Simulation summary

crystal & space group & system & functional & result \\
\hline
AgAlSeS & Cc & at 300 K & DFT (r2SCAN) & cubic anharmonic force as a percentage of the harmonic force at classical thermal displacements 20; 4ph percentage of the scattering rate of heat-carrying modes 27; coherences' conductivity κ$_{C}$ as a percentage of total lattice thermal conductivity 15 \\
RbY3F10 & Fm-3m & at 300 K & DFT (r2SCAN) & cubic anharmonic force as a percentage of the harmonic force at classical thermal displacements 18; 4ph percentage of the scattering rate of heat-carrying modes 7; coherences' conductivity κ$_{C}$ as a percentage of total lattice thermal conductivity 14 \\
Zn$_{2}$Sn$_{3}$O$_{8}$ (zinc tin oxide) & P6$_{3}$mc & at 300 K & DFT (r2SCAN) & cubic anharmonic force as a percentage of the harmonic force at classical thermal displacements 15; 4ph percentage of the scattering rate of heat-carrying modes 6; coherences' conductivity κ$_{C}$ as a percentage of total lattice thermal conductivity 5 \\
MgCN$_{2}$ & R-3m & at 300 K & DFT (r2SCAN) & cubic anharmonic force as a percentage of the harmonic force at classical thermal displacements 15 \\
YOF & Pnma & at 600 K & DFT (r2SCAN) & cubic anharmonic force as a percentage of the harmonic force at classical thermal displacements 20; 4ph percentage of the scattering rate of heat-carrying modes 10; coherences' conductivity κ$_{C}$ as a percentage of total lattice thermal conductivity 12 \\
scheelite-type LiYbF$_{4}$ & - & at 600 K & DFT (r2SCAN) & cubic anharmonic force as a percentage of the harmonic force at classical thermal displacements 27; 4ph percentage of the scattering rate of heat-carrying modes 12; coherences' conductivity κ$_{C}$ as a percentage of total lattice thermal conductivity 22 \\
BaNd2In2O7 & P42/mnm & at 300 K & DFT (r2SCAN) & cubic anharmonic force as a percentage of the harmonic force at classical thermal displacements 16; 4ph percentage of the scattering rate of heat-carrying modes 6; coherences' conductivity κ$_{C}$ as a percentage of total lattice thermal conductivity 21 \\
AlPSe$_{4}$ & I222 & at 600 K & r²SCAN+rVV10 & cubic anharmonic force as a percentage of the harmonic force at classical thermal displacements 23; 4ph percentage of the scattering rate of heat-carrying modes 29; coherences' conductivity κ$_{C}$ as a percentage of total lattice thermal conductivity 10 \\
BaPtH4 & Immm & at 300 K & DFT (r2SCAN) & cubic anharmonic force as a percentage of the harmonic force at classical thermal displacements 20 \\
Cu$_{6}$TiMoSe$_{8}$ (copper titanium molybdenum selenide) & P-42m & at 300 K & DFT (r2SCAN) & cubic anharmonic force as a percentage of the harmonic force at classical thermal displacements 20; 4ph percentage of the scattering rate of heat-carrying modes 9; coherences' conductivity κ$_{C}$ as a percentage of total lattice thermal conductivity 2 \\
SrCa2WO6 & R3 & at 300 K & DFT (r2SCAN) & cubic anharmonic force as a percentage of the harmonic force at classical thermal displacements 16; 4ph percentage of the scattering rate of heat-carrying modes 5; coherences' conductivity κ$_{C}$ as a percentage of total lattice thermal conductivity 8 \\
CuMnSnS$_{4}$ (copper manganese tin sulfide) & Imma & at 300 K & DFT (r2SCAN) & cubic anharmonic force as a percentage of the harmonic force at classical thermal displacements 20; 4ph percentage of the scattering rate of heat-carrying modes 7; coherences' conductivity κ$_{C}$ as a percentage of total lattice thermal conductivity 5 \\
CaFe2O4-type BaDy$_{2}$O$_{4}$ & - & at 600 K & DFT (r2SCAN) & cubic anharmonic force as a percentage of the harmonic force at classical thermal displacements 22; 4ph percentage of the scattering rate of heat-carrying modes 10; coherences' conductivity κ$_{C}$ as a percentage of total lattice thermal conductivity 18 \\
Sm3RuO7 & Amm2 & at 300 K & DFT (r2SCAN) & cubic anharmonic force as a percentage of the harmonic force at classical thermal displacements 15; 4ph percentage of the scattering rate of heat-carrying modes 19; coherences' conductivity κ$_{C}$ as a percentage of total lattice thermal conductivity 23 \\
alpha-Ga4GeO8 & C2/m & at 600 K & DFT (r2SCAN) & cubic anharmonic force as a percentage of the harmonic force at classical thermal displacements 19; 4ph percentage of the scattering rate of heat-carrying modes 9; coherences' conductivity κ$_{C}$ as a percentage of total lattice thermal conductivity 9 \\
ZnO & F-43m & at 300 K & DFT (r2SCAN) & cubic anharmonic force as a percentage of the harmonic force at classical thermal displacements 23; 4ph percentage of the scattering rate of heat-carrying modes 14; coherences' conductivity κ$_{C}$ as a percentage of total lattice thermal conductivity 1 \\
Sr$_{3}$P$_{6}$O$_{6}$N$_{8}$ & P-3 & at 300 K & DFT (r2SCAN) & cubic anharmonic force as a percentage of the harmonic force at classical thermal displacements 12; 4ph percentage of the scattering rate of heat-carrying modes 7; coherences' conductivity κ$_{C}$ as a percentage of total lattice thermal conductivity 10 \\
InS (indium sulfide) & Pnnm & at 300 K & DFT (r2SCAN) & cubic anharmonic force as a percentage of the harmonic force at classical thermal displacements 18; 4ph percentage of the scattering rate of heat-carrying modes 6; coherences' conductivity κ$_{C}$ as a percentage of total lattice thermal conductivity 1 \\
ZnCrTiS$_{4}$ (zinc chromium titanium sulfide) & Imma & at 600 K & DFT (r2SCAN) & cubic anharmonic force as a percentage of the harmonic force at classical thermal displacements 26; 4ph percentage of the scattering rate of heat-carrying modes 13; coherences' conductivity κ$_{C}$ as a percentage of total lattice thermal conductivity 6 \\
FeRuO$_{4}$ (iron ruthenium oxide) & I4$_{1}$md & at 300 K & r²SCAN+U & cubic anharmonic force as a percentage of the harmonic force at classical thermal displacements 15; 4ph percentage of the scattering rate of heat-carrying modes 4; coherences' conductivity κ$_{C}$ as a percentage of total lattice thermal conductivity 3 \\
Mg$_{2}$P$_{2}$Se$_{6}$ & R-3 & at 300 K & r²SCAN+rVV10 & cubic anharmonic force as a percentage of the harmonic force at classical thermal displacements 16; 4ph percentage of the scattering rate of heat-carrying modes 8; coherences' conductivity κ$_{C}$ as a percentage of total lattice thermal conductivity 2 \\
SrGeRuO5 & C2/c & at 600 K & DFT (r2SCAN) & cubic anharmonic force as a percentage of the harmonic force at classical thermal displacements 22; 4ph percentage of the scattering rate of heat-carrying modes 13; coherences' conductivity κ$_{C}$ as a percentage of total lattice thermal conductivity 20 \\
NiCo$_{2}$SiO$_{4}$ & Cm & at 600 K & r²SCAN+U & cubic anharmonic force as a percentage of the harmonic force at classical thermal displacements 25; 4ph percentage of the scattering rate of heat-carrying modes 14; coherences' conductivity κ$_{C}$ as a percentage of total lattice thermal conductivity 9 \\
SrCaZnSb$_{2}$ (strontium calcium zinc antimonide) & Cmc2$_{1}$ & at 600 K & r²SCAN+rVV10 & cubic anharmonic force as a percentage of the harmonic force at classical thermal displacements 28; 4ph percentage of the scattering rate of heat-carrying modes 19; coherences' conductivity κ$_{C}$ as a percentage of total lattice thermal conductivity 21 \\